crystal, symmetry, method, remark, result
AlAu2Cu6, C2/m, r²SCAN, -, cell volume V 243.0 Å³; number of atoms in the cell 18
Ti5C2N3, I4/mmm, GGA-PBEsol, -, cell volume (Z = 2) 190.3 Å³
SnPbGeSe3, P3m1, r2SCAN+rVV10, -, unit cell volume (Z = 1) 156.1 Å³
FePt2Cu, P4/mmm, GGA-PBEsol, not the ground state, cell volume (Z = 1) 53.76 Å³; volume per atom 13.44 Å³
C20H24Cl4N2O4Pd, P-1, r2SCAN+rVV10, -, unit cell volume (Z = 1) 549.5 Å³
CuLaOTe, P4/nmm, vdW-DF3-opt2, -, unit-cell volume (8 atoms) 160.6 Å³
Zr4Ta4SiCN4, C222, MACE-MPA-0 (machine-learned potential), -, cell volume V 391.4 Å³; number of formula units Z 2
CoNiO3, R-3, r2SCAN+U, -, "volume of the conventional unit cell (hexagonal axes, Z = 6) 276.3 Å³"